Computed values

| crystal | symmetry | method | remark | result |
|---|---|---|---|---|
| D1a WNi4 | - | SevenNet-l3i5 (machine-learned potential) | - | unit-cell volume 117.1 Å³; number of formula units Z 2 |
| Li2RhPtCd2In2 | P-4m2 | r2SCAN | - | unit-cell volume (8 atoms) 135.8 Å³ |
| FeRuPt4Ni4 | P4mm, tetragonal | MACE-MPA-0 (machine-learned potential) | - | unit-cell volume (Z = 1) 133.8 Å³ |
| Ca2SnO4 | Pbam | r²SCANh | - | unit-cell volume (Z = 2) 181.0 Å³ |
| In3AsSb2 | I-4m2, tetragonal | PBEsol | - | unit-cell volume 389.3 Å³; number of atoms in the cell 12 |
| Hf4Cu3Bi | I4/mmm | r2SCAN | - | unit-cell volume 637.4 Å³; number of formula units Z 4 |
| YAg2In | Fm-3m | PET-OMat-S (machine-learned potential) | - | unit-cell volume (16 atoms) 342.8 Å³ |
| Ru6GeSi2 | P-62m, hexagonal | rVV10 | - | unit-cell volume (Z = 1) 128.0 Å³; volume per atom 14.23 Å³ |
| Cd2HgSeS2 | Imm2, orthorhombic | PBEsol | doubtful: it relaxed to a cell whose proportions differ from the given one's by over 8% | unit-cell volume (12 atoms) 312.2 Å³ |
| BaSrScNbO6 | P4/nmm | PBE | - | unit-cell volume 280.7 Å³; number of atoms in the cell 20; volume per atom 14.04 Å³ |
| BeCu | Pm-3m | PET-OMAD-S (machine-learned potential) | - | unit-cell volume (2 atoms) 18.93 Å³ |
| epsilon-FeSi | P2_13, cubic | r2SCAN | - | unit-cell volume 86.54 Å³; number of atoms in the cell 8 |
| Ba3GaO4F | I4/mcm, tetragonal | SevenNet-l3i5 (machine-learned potential) | - | unit-cell volume 640.1 Å³; number of formula units Z 4 |
| dolomite-type MgSn(BO3)2 | - | HSE06+D3 | - | unit-cell volume (hexagonal axes) 281.7 Å³; number of formula units Z 3 |
| TaMn2 | I4/mmm | WC | - | unit-cell volume 78.00 Å³; number of atoms in the cell 6 |
| ZnHg2SSe2 | Cmc2_1, orthorhombic | r2SCAN | - | unit-cell volume (Z = 4) 620.9 Å³ |